Formula, Symmetry, Method, Result, experimental value
HgIBr, Cmc21, rev-vdW-DF2, crystal density 6.23 g/cm3, -
CrKF4, P-62m, r²SCAN, crystal density 3.08 g/cm3; E_hull (compound itself excluded from the hull) 33 meV per atom; E_coh per atom 4.43 eV atom⁻¹, -
CoCuRbF6, Cc, r²SCAN+U, crystal density 3.99 g/cm3, -
In2Zn3S6, P3m1, GGA-PBE, crystal density 4.23 g/cm3; E_hull (compound itself excluded from the hull) 67 meV per atom; E_coh per atom 3.03 eV atom⁻¹, In2Zn3S6 (hexagonal): density = 4.23 g/cm³
SrTa2O3(BO3)2, R32, r²SCAN, crystal density 6.10 g/cm3; E_hull (compound itself excluded from the hull) 30 meV per atom; E_coh per atom 7.00 eV atom⁻¹, -
CsSbB2O6, Pna21, r²SCAN, crystal density 4.56 g/cm3; E_hull (compound itself excluded from the hull) 15 meV per atom; E_coh per atom 5.46 eV atom⁻¹, -
Ta2NiSe7, C2/m, r²SCAN, crystal density 7.11 g/cm3; E_hull (compound itself excluded from the hull) 60 meV per atom; E_coh per atom 4.46 eV atom⁻¹; total density of states (TDOS) at EF 0.38 per eV per atom, -
alpha-cobalt sulfate, -, r²SCAN+U, crystal density 3.84 g/cm3, "density = 3.87 g/cm³ (low-temperature orthorhombic, NiSO4 type, powder, 298 K)"
potassium hexabromopalladate(IV), R-3, r²SCAN+rVV10, crystal density 4.19 g/cm3; E_coh per atom 2.80 eV atom⁻¹, -
Na2CoS2, Ibam, r²SCAN, crystal density 2.78 g/cm3; E_hull (compound itself excluded from the hull) 0 meV per atom; E_coh per atom 3.54 eV atom⁻¹, -
TiHfH3, Pma2, r²SCAN, crystal density 8.23 g/cm3; E_hull (compound itself excluded from the hull) 10 meV per atom; E_coh per atom 4.11 eV atom⁻¹; total density of states (TDOS) at EF 0.19 per eV per atom, -
yttrium oxychloride, R-3m, vdW-DF3-opt2, crystal density 4.08 g/cm3; E_hull (compound itself excluded from the hull) -110 meV per atom, -
TaRbTe3, P63/mmc, r²SCAN, crystal density 6.04 g/cm3; total density of states (TDOS) at EF 0.342 per eV per atom, -
Bi2Ni2TiMg, I-42d, r²SCAN+rVV10, crystal density 8.97 g/cm3; E_hull (compound itself excluded from the hull) -1 meV per atom; E_coh per atom 3.94 eV atom⁻¹, -
FeBe2, Fd-3m, r²SCAN, crystal density 4.73 g/cm3; E_hull (compound itself excluded from the hull) 6 meV per atom; E_coh per atom 4.31 eV atom⁻¹; total density of states (TDOS) at EF 0.31 per eV per atom, FeBe2 (P63/mmc): density = 4.632 g/cm³ (X-ray density)
CsAu4Sb2, Pbam, r²SCAN+rVV10, crystal density 10.24 g/cm3; E_hull (compound itself excluded from the hull) 48 meV per atom; E_coh per atom 3.29 eV atom⁻¹; total density of states (TDOS) at EF 0.32 per eV per atom, -